Computed values

formula, symmetry, theory, remark, result
MnFe₅Tl₄, P4/mmm, WC, another spin order may be lower, net moment 12.88 μB/formula unit
BiSbS₃, P2₁/m, r2SCAN meta-GGA, -, net moment per formula unit 0.00 μB
Ca₂VO₄, Pbca, r2SCAN+U, -, net moment per formula unit 0.00 μB
K₂Cu₄Am₄S₉, C2/m, r2SCAN meta-GGA, -, net magnetic moment per formula unit 24.00 μB